Calculated properties

With r²SCAN, we obtain for Ra2LaOsO6 in P63mc a unit cell volume (Z = 2) of 356.8 Å³.

With r²SCAN, we obtain for RbNpF6 in #225 a volume of the unit cell of 926.4 Å³, a number of atoms in the cell of 32 and a volume per atom of 28.95 Å³.

Calculations on Sn2TiS6 in #162 with r2SCAN+rVV10 yield a unit cell volume (Z = 1) of 199.0 Å³.

Calculations on InAlO3 in #155 with MACE-MPA-0+D3(BJ) (machine-learned potential) yield a conventional cell volume (hexagonal axes, 30 atoms) of 319.5 Å³.

Calculations on Ba2SrO3 in #71 with LDA yield a unit cell volume (Z = 2) of 228.1 Å³ and a volume per atom of 19.01 Å³.

Calculations on Cd4SeTe3 in R3m with Stillinger-Weber (force field) yield a volume of the unit cell (hexagonal axes) of 775.9 Å³, a number of formula units Z of 3 and a volume per atom of 32.33 Å³.

Calculations on CaSi2B2O8 in Pnma with r²SCAN yield a unit cell volume (52 atoms) of 545.5 Å³.

With PBEsol, we obtain for RuRh3Al4 in Pmmm a cell volume V of 104.8 Å³ and a number of formula units Z of 1.

Calculations on Mg2CrPd8 in #12 with r²SCAN yield a conventional cell volume of 332.6 Å³ and a number of formula units Z of 2.

With BLYP, we obtain for TiMoRh3Co3 in #115 a volume of the conventional unit cell of 108.6 Å³, a number of formula units Z of 1 and a volume per atom of 13.57 Å³.

With PBEsol, we obtain for HfNbSn in #139 a cell volume (12 atoms) of 244.2 Å³ and a volume per atom of 20.35 Å³.

With r²SCAN, we obtain for BeMn2Se2Te in #156 (remark: not the ground state) a conventional cell volume (6 atoms) of 149.0 Å³.

Calculations on ZrSn4O10 in #2 with r²SCAN yield a volume of the conventional unit cell of 367.8 Å³, a number of formula units Z of 2 and a volume per atom of 12.26 Å³.

With r²SCAN, we obtain for Ti6InSn in #25 a volume of the conventional unit cell (Z = 1) of 143.7 Å³.

With r²SCAN, we obtain for bismuth oxytelluride in #139 a unit cell volume of 203.5 Å³ and a number of formula units Z of 2.

With PBEsol, we obtain for Ag4SnSb in #123 a cell volume of 117.0 Å³ and a number of formula units Z of 1.